First-principles data

With DFT (r2SCAN), we obtain for barium chromate(V) (R$\bar{3}$m) a conventional cell volume (hexagonal axes) of 611.5 Å³, a number of atoms in the cell of 39 and a volume per atom of 15.68 Å³. Calculations on Hg$_{4}$Au (I4/m) with DFT-PBEsol (remark: doubtful: it relaxed to a cell whose proportions differ from the given one's by over 8%) yield a cell volume V of 219.3 Å³ and a number of formula units Z of 2. Calculations on ZnW$_{2}$O$_{4}$ (Fd$\bar{3}$m) with hybrid DFT (HSE06) yield a volume of the conventional unit cell (56 atoms) of 614.8 Å³. With hybrid DFT (HSE06), we obtain for Ni$_{5}$CoSi$_{3}$ (I$\bar{4}$m2) a unit cell volume of 214.3 Å³ and a number of formula units Z of 2. With PET-OMAD-S (machine-learned potential), we obtain for Sn$_{2}$HfSiO$_{8}$ (Cmm2) a conventional cell volume of 265.5 Å³ and a number of formula units Z of 2. Calculations on TiTa$_{2}$ZrSi$_{4}$ (Pmm2) with DFT-PBE yield a unit cell volume of 129.6 Å³ and a number of formula units Z of 1. With DFT (r2SCAN), we obtain for Nb$_{2}$K$_{4}$Si$_{8}$O$_{23}$ (P$\bar{1}$) a conventional cell volume of 535.8 Å³, a number of atoms in the cell of 37 and a volume per atom of 14.48 Å³. Calculations on Hf$_{6}$GeAs$_{2}$ (P3) with DFT (r2SCAN) yield a cell volume V of 343.4 Å³, a number of atoms in the cell of 18 and a volume per atom of 19.08 Å³. Calculations on WMoReO$_{9}$ (P3m1) with DFT (r2SCAN) yield a unit cell volume of 163.2 Å³ and a number of atoms in the cell of 12. Calculations on BeRhDy (P6$_{3}$/mmc) with DFT-PBE yield a cell volume V (6 atoms) of 105.4 Å³. Calculations on SnAlBaH (P3m1) with DFT (r2SCAN) yield a cell volume (4 atoms) of 97.89 Å³. Calculations on GeSi$_{5}$ (P3m1) with GFN1-xTB (tight binding) yield a cell volume (Z = 1) of 134.0 Å³. With hybrid DFT (HSE06), we obtain for lead bismuth oxyiodide (I4mm) a unit cell volume of 225.9 Å³ and a number of atoms in the cell of 10. With r2SCAN+rVV10, we obtain for SrIrCoB2 (I-4m2) a unit cell volume (10 atoms) of 149.0 Å³. With DFT (LDA), we obtain for ZnHgI$_{4}$ (I$\bar{4}$) a conventional cell volume of 425.5 Å³ and a number of formula units Z of 2. Calculations on Ag2MgHgAs2S6 (P1) with DFT (r2SCAN) yield a unit cell volume of 266.8 Å³, a number of atoms in the cell of 12 and a volume per atom of 22.23 Å³. With PBE+D3, we obtain for Mg$_{2}$HgS$_{3}$ (P6$_{3}$mc) a unit cell volume of 283.3 Å³ and a number of atoms in the cell of 12. Calculations on Sc$_{2}$Te (I4/mmm) with DFT-PBEsol yield a unit-cell volume of 262.5 Å³, a number of formula units Z of 4 and a volume per atom of 21.88 Å³. Calculations on AuCu$_{6}$Ge (P$\bar{6}$m2) with r2SCAN+rVV10 yield a volume of the unit cell (Z = 1) of 100.5 Å³. With PET-OMat-S (machine-learned potential), we obtain for Al$_{2}$Mo (Cmmm) a cell volume V of 183.4 Å³, a number of atoms in the cell of 12 and a volume per atom of 15.29 Å³. With rev-vdW-DF2, we obtain for PbSiC$_{2}$ (Pmm2) a unit cell volume of 62.66 Å³, a number of formula units Z of 1 and a volume per atom of 15.67 Å³. Calculations on NiAs-type SnIr with MACE-MPA-0 (machine-learned potential) yield a unit-cell volume (4 atoms) of 79.81 Å³. With DFT (r2SCAN), we obtain for Ga$_{2}$In$_{2}$YP$_{5}$ (Immm) a cell volume V (20 atoms) of 395.0 Å³. Calculations on GaAlPt (F$\bar{4}$3m) with DFT-PBE yield a volume of the conventional unit cell (12 atoms) of 213.2 Å³. Calculations on Al$_{2}$AuAgLa (I$\bar{4}$m2) with DFT (r2SCAN) yield a volume of the conventional unit cell (10 atoms) of 212.5 Å³ and a volume per atom of 21.25 Å³. With DFT (r2SCAN), we obtain for silver(II) sulfate (Pnma) a cell volume (Z = 4) of 323.8 Å³. With DFT-PBE, we obtain for AlPtSc (Pnma) a conventional cell volume (Z = 4) of 212.8 Å³ and a volume per atom of 17.73 Å³. Calculations on Pu$_{2}$SOBr$_{2}$ (P$\bar{4}$m2) with hybrid DFT (HSE06) yield a unit cell volume of 145.9 Å³ and a number of formula units Z of 1. Calculations on L12 MgAg3 (Pm-3m) with DFT (r2SCAN) yield a unit cell volume (Z = 1) of 69.94 Å³. With DFT (r2SCAN), we obtain for BeZn$_{2}$K$_{2}$O$_{4}$ (P$\bar{1}$) a conventional cell volume (Z = 2) of 231.1 Å³ and a volume per atom of 12.84 Å³. Calculations on Zn$_{3}$PbS$_{3}$Te (P3m1) with hybrid DFT (HSE06) yield a volume of the unit cell (8 atoms) of 203.8 Å³. Calculations on In2GaAlSe6 (P-6m2) with PW91 yield a volume of the unit cell of 253.8 Å³ and a number of formula units Z of 1.